crystal	space group	functional	result
ordered Mg₀.₂₅Cd₀.₂₅Zn₀.₅O	I4̄m2, #119	r²SCAN	unit cell volume 169.6 Å³; number of atoms in the cell 16
Nb₂Co₄AlSi	P4/mmm, #123	r²SCAN	volume of the unit cell (Z = 1) 102.6 Å³
CaCu₂O₂	I4₁/amd, #141	PBEsol+U	cell volume 255.6 Å³; number of atoms in the cell 20
La10OSe14	I41/acd	HSEsol	unit-cell volume (Z = 8) 5204 Å³